First-principles data

Calculations on ZrNI (No. 166) with r2SCAN+D4 (remark: or more) yield an electron mass in the heaviest direction of 50 mₑ.
With DFT (r2SCAN), we obtain for ScOCl (No. 166) (remark: or more) an electron mass in the heaviest direction of 50 mₑ.